According to r2SCAN+U+rVV10 shifted to the HSE06 gap, TlBiCoCl6 (P312) has a lowest photon energy with direct absorption coefficient α_dir ≥ 1 μm⁻¹ of 3.88 eV, a calculated optical absorption onset relative to E_g of 0.22 eV, a lowest photon energy with direct absorption coefficient α_dir ≥ 10 μm⁻¹ of 4.96 eV, a direct absorption coefficient at 589 nm of 0.00 per μm and an ideal PCE at 0.5 μm absorber thickness (direct transitions only) of 0.1 %. According to r2SCAN shifted to the HSE06 gap, LuBiO3 (R3c) has a lowest photon energy with direct absorption coefficient α_dir ≥ 1 μm⁻¹ of 4.45 eV, a calculated optical absorption onset relative to E_g of 0.19 eV, a lowest photon energy with direct absorption coefficient α_dir ≥ 10 μm⁻¹ of 4.47 eV, a direct absorption coefficient at 589 nm of 0.00 per μm and an ideal PCE at 0.5 μm absorber thickness (direct transitions only) of 0.0 %.